First-principles data

We ran GGA-PBE on monoclinic ruthenium cobalt silicide (RuCoSi2) [P21, No. 4] (remark: other calculations of this phase find no net moment) and found that its total magnetic moment is 0.86 μB/formula unit. When cubic Cd3PCl3 [Pm-3m, No. 221] is calculated with r2SCAN+rVV10, the total spin moment is 0.00 μB per formula unit. When tetragonal barium samarium iron oxide (BaSmFe2O5) [P4/mmm, No. 123] is calculated with HSE06 (remark: 4f moments left out), the total spin moment is 0.00 μB/formula unit. We ran r²SCAN on rhombohedral lithium scandium sulfide (LiScS2) [R-3m, No. 166] and found that its magnetic moment per formula unit is 0.00 μB. We ran r²SCAN on tetragonal calcium bismuth oxide (Ca5Bi3O) [I4/mcm, No. 140] and found that its net magnetic moment is 0.00 μB/formula unit. We ran r²SCAN on tetragonal strontium copper nitride (SrCuN) [I4/mmm, No. 139] and found that its total magnetic moment per formula unit is 0.00 μB. When tetragonal scandium iron iridium boride (Sc2FeIr5B2) [P4/mbm, No. 127] is calculated with r²SCAN, the total magnetic moment per formula unit is 4.57 μB. When tetragonal Ti2CoGa3 intermetallic [P4/mmm, No. 123] is calculated with LDA, the magnetic moment is 0.38 μB per formula unit. We ran r²SCAN on TiFe3Co8Ge4 [Pm-3m] and found that its net moment per formula unit is 20.0 μB. We ran r²SCAN on trigonal RePtS3Se [P3m1, No. 156] (remark: another spin order may be lower) and found that its total magnetic moment per formula unit is 0.91 μB. When tetragonal titanium vanadium palladium antimonide (TiV4PdSb2) [P-4m2, No. 115] is calculated with r²SCAN, the magnetic moment is 0.00 μB/formula unit. We ran r2SCAN+rVV10 on epsilon-iron monosilicide [P213, No. 198] and found that its magnetic moment is 1.0 μB/formula unit. When CsPt2In [C2/c] is calculated with r²SCAN, the net magnetic moment is 0.00 μB/formula unit. When orthorhombic yttrium silicide (Y2Si) [Pnma, No. 62] is calculated with r²SCAN, the net magnetic moment is 1.8 μB/formula unit. We ran r²SCAN on Mn2Si [P63/mmc] and found that its net moment is 6.04 μB/formula unit. We ran GGA-PBE on tetragonal LiBa3Bi2 intermetallic [I4/mmm, No. 139] and found that its total magnetic moment is 0.00 μB/formula unit.